Computed values

crystal; symmetry; functional; remark; result
RbIBr2; C2/m; HSE06; -; unit cell volume (8 atoms) 319.1 Å³
Cd6SeTe5; P3m1; PBEsol; -; "unit cell volume 394.1 Å³; number of formula units Z 1"
EuPtTlSn; Cmc21; r²SCAN; -; "unit cell volume 389.1 Å³; number of formula units Z 4"
TaRuP; Pnma; r2SCAN+rVV10; -; "unit cell volume 166.3 Å³; number of atoms in the cell 12; volume per atom 13.86 Å³"
Ge2BiSbTe5; Cm; PBEsol; -; unit cell volume (Z = 2) 548.5 Å³
LaTaO4; Pmn21; PBEsol; -; "unit cell volume (Z = 2) 288.2 Å³; volume per atom 24.02 Å³"
TaNbO5; Cmmm; r2SCAN+rVV10; -; "unit cell volume 524.6 Å³; number of formula units Z 4"
Au5NiSb; P4/mmm; LDA; -; "unit cell volume (7 atoms) 124.8 Å³; volume per atom 17.83 Å³"
SiO2; P21; LDA; -; unit cell volume (Z = 4) 153.9 Å³
MnCo3Pd; Imm2; HSE06; doubtful: the cell isn't fully relaxed; unit cell volume (10 atoms) 134.4 Å³
Mg18Hg17MnS36; C2; r2SCANh; -; "unit cell volume 3459 Å³; number of atoms in the cell 144"
In2Ga3P5; R3m; PBEsol; -; "unit cell volume (hexagonal axes) 664.9 Å³; number of formula units Z 3"
PbCdS2; R-3m; PBE; -; "unit cell volume (hexagonal axes, 12 atoms) 285.2 Å³; volume per atom 23.76 Å³"
NbSSe; P3m1; LDA; -; "unit cell volume (Z = 4) 234.7 Å³; volume per atom 19.56 Å³"
NbWTa2S3Te3Se2; P3m1; rVV10; -; "unit cell volume 279.4 Å³; number of formula units Z 1"
TaNbCN; P3m1; PET-OMat-S (machine-learned potential); -; "unit cell volume 55.48 Å³; number of atoms in the cell 4"